Computed values

hexagonal HfTiAsP [P-6m2] by r²SCAN -> interband ε2 (3 eV) 12, interband ε2 (5 eV) 8.9
rhombohedral Lu2Zn17 [R-3m] by r²SCAN -> interband ε2 (0.5 eV) 103, interband ε2 (0.75 eV) 74, interband ε2 (1 eV) 44, interband ε2 (1.25 eV) 30, interband ε2 (1.5 eV) 30, interband ε2 (2 eV) 28
orthorhombic SrAg [Pnma] by r²SCAN -> interband ε2 (0.5 eV) 59, interband ε2 (0.75 eV) 47, interband ε2 (1 eV) 29, interband ε2 (1.25 eV) 18, interband ε2 (1.5 eV) 12, interband ε2 (2 eV) 8.4
hexagonal DyCuPb [P63/mmc] by r²SCAN -> interband ε2 (0.5 eV) 18, interband ε2 (0.75 eV) 21, interband ε2 (1 eV) 50, interband ε2 (1.25 eV) 29, interband ε2 (1.5 eV) 25, interband ε2 (2 eV) 16
Sc5SiO5 [C2/m] by r²SCAN -> interband ε2 (0.5 eV) 3.9, interband ε2 (0.75 eV) 2.3, interband ε2 (1 eV) 1.5, interband ε2 (1.25 eV) 2.1, interband ε2 (1.5 eV) 2.9, interband ε2 (2 eV) 3.7
hexagonal Nb4InC3 [P63/mmc] by r²SCAN -> interband ε2 (0.5 eV) 30, interband ε2 (0.75 eV) 21, interband ε2 (1 eV) 16, interband ε2 (1.25 eV) 21, interband ε2 (1.5 eV) 36, interband ε2 (2 eV) 33
NiAs-type RhBi by r²SCAN -> interband ε2 (3 eV) 14, interband ε2 (5 eV) 7.7
Sc4Ru2ZnSn [R-3m] by r²SCAN -> interband ε2 (0.5 eV) 59, interband ε2 (0.75 eV) 36, interband ε2 (1 eV) 34, interband ε2 (1.25 eV) 26, interband ε2 (1.5 eV) 16, interband ε2 (2 eV) 14
HfCu2 [P6/mmm] by r²SCAN -> interband ε2 (0.5 eV) 62, interband ε2 (0.75 eV) 52, interband ε2 (1 eV) 44, interband ε2 (1.25 eV) 45, interband ε2 (1.5 eV) 36, interband ε2 (2 eV) 24
Eu2Sc2Ge2O [I4/mmm] by r²SCAN -> interband ε2 (3 eV) 9.2, interband ε2 (5 eV) 6.4
monoclinic Nb2NiSe2S4 [C2/m] by r2SCAN+rVV10 -> interband ε2 (0.5 eV) 7.6, interband ε2 (0.75 eV) 7.4, interband ε2 (1 eV) 4.6, interband ε2 (1.25 eV) 6.7, interband ε2 (1.5 eV) 6.2, interband ε2 (2 eV) 9.5
Cu3TeS4 [Pmn21] by r²SCAN -> interband ε2 (3 eV) 6.6, interband ε2 (5 eV) 2.9
hexagonal GdZnGa [P63/mmc] by r²SCAN -> interband ε2 (3 eV) 12, interband ε2 (5 eV) 11
Mg4Pt3Au [R-3m] by r²SCAN -> interband ε2 (3 eV) 6.1, interband ε2 (5 eV) 3.6
orthorhombic URe2 by r²SCAN -> interband ε2 (0.5 eV) 125, interband ε2 (0.75 eV) 94, interband ε2 (1 eV) 72, interband ε2 (1.25 eV) 58, interband ε2 (1.5 eV) 47, interband ε2 (2 eV) 37
orthorhombic Cu11As3 [Amm2] by r²SCAN -> interband ε2 (0.5 eV) 88, interband ε2 (0.75 eV) 68, interband ε2 (1 eV) 45, interband ε2 (1.25 eV) 35, interband ε2 (1.5 eV) 32, interband ε2 (2 eV) 24